Simulation summary

Crystal	Space group	Functional	Unit cell volume [Å³]	Number of atoms in the cell
BaYLiS$_3$	#11	MACE-MPA-0 (machine-learned potential)	302.0	12